Computed values

* rhombohedral NiSrH$_{6}$ [R-3m]: WC volume of the unit cell (hexagonal axes, Z = 3) 214.3 Å³, volume per atom 8.930 Å³